Computed values

HfZr2N3 (P-3m1); SevenNet-0 (machine-learned potential); unit-cell volume (6 atoms) 72.59 Å³